Calculated properties

crystal  symmetry  theory  remark  result
fcc Ni(100) grown on tetragonal Zr3GeO8(001)  -  r2SCAN+rVV10  this method failed a lab check: work of separation  work of separation 1.95 J/m²
cubic InAgPtSc  F-43m, cubic  BEEF-vdW  without LO-TO splitting  highest zone-center phonon frequency 194 cm-1
cubic TcTl2Br6  Fm-3m, cubic  r2SCAN+rVV10  -  mean spins with what they induce (Tc) 3 μB
MgSc2ZrO6  R3  PBEsol  without LO-TO splitting  highest zone-center phonon frequency 654 cm-1